Simulation summary

Q: What does r²SCAN with HSE06 band edges give for the V$_{S}$ defect in RbLiHfS$_{3}$ (#63) (site 8f at 0 0.38 0.54, in the growth that favours it most) (remark: further charges may be stable)?
A: The formation energy with Fermi level at valence band top (charge +2) is -2.49 eV.

Q: What does r²SCAN with spin–orbit coupling give for BiIn2Te4 (P4/nnc) (remark: The undoped crystal's own electrons and holes change the coefficient by 10 μV/K or more up to 10¹⁸ per cm³ at 900 K, and the second set's often at heavier doping and lower temperature too. Those values hang on the gap, and on giving electrons and holes the same relaxation time. r2SCAN usually makes a gap too narrow. HSE06 gives these bands a gap of 1.17 eV)?
A: The undoped Seebeck coefficient (a, 600 K) is 681 μV/K, the undoped Seebeck coefficient (a, 900 K) is 466 μV/K, the undoped Seebeck coefficient (c, 600 K) is 331 μV/K and the undoped Seebeck coefficient (c, 900 K) is 198 μV/K.

Q: What does r²SCAN+U give for Cs$_{2}$ScV$_{3}$F$_{12}$ (#166)?
A: The states at the Fermi level per eV per atom of its element (Sc 3d) is 0.002, the states at the Fermi level per eV per atom of its element (V 3d) is 0.56 and the states at the Fermi level per eV per atom of its element (F 2p) is 0.018.

Q: What does r²SCAN+rVV10 give for InGeTe (R-3m)?
A: The shear modulus is 18.8 GPa, the Young's modulus is 46.4 GPa, the Poisson ratio is 0.24, the density is 5.61 g/cm³, the hydrostatic bulk modulus is 27.6 GPa and the universal anisotropy index is 0.92.